Calculated properties

ZnEuGeS4 in Fddd, orthorhombic, 151Eu nuclear gamma resonance (NGR) spectrum by r2SCAN => average isomer shift relative to EuF3 -12.0 mm/s
Ca2Ir2Ga3 in C2/m by r2SCAN => formation energy from the elements -0.68 eV atom⁻¹
Zn4P6N12S in I-43m, F on S's site by r2SCAN with HSE06 band edges (remark: further charges may be stable) => (1+/1-) level relative to the valence band maximum 3.51 eV, (1+/1-) level's depth below the conduction band minimum 2.31 eV, (1-/3-) level relative to the valence band maximum 5.12 eV, (1-/3-) level's depth below the conduction band minimum 0.71 eV
MgZnPbSnS4 in P2/m, -1.2% uniaxial strain along [010] by CHGNet 0.3.0 (machine-learned potential) => lowest Γ-point phonon frequency excluding acoustic modes (imaginary reported as negative) -54.93 cm^-1
CoAuF6 in P-1, triclinic by rVV10 => Hill shear modulus 14.39 GPa, E_Hill 37.17 GPa, maximum local spin moment 2.870 μB, Voigt-Reuss-Hill Poisson ratio ν_VRH 0.291
C14 Fe2Hf by r2SCAN => volume per atom 14.5 A^3/atom
FeNaCsBr4 in P-1, triclinic by HSE06 => maximum absolute site-projected moment within Fe spheres 3.52 μB
Cu3Ir4 in R3, rhombohedral by PBEsol => volume per atom 13.1 A^3/atom